First-principles data

With GGA-PBEsol, we obtain for Hf₂ZrTi₃N₆ (space group No. 12) (uniaxial [100] strain of +0.8%) a volume of 10 Å³ per atom. With r²SCAN, we obtain for BaCu₆P₂ (space group No. 123) a volume of 16 Å³ per atom. Calculations on Hf₄CoPt (space group No. 97) with r²SCAN yield a volume of 19 Å³ per atom. With r2SCAN+SOC, we obtain for InGaS₂Se (space group No. 8) (under biaxial strain of +2.25% in the (001) plane) a volume of 26 Å³ per atom.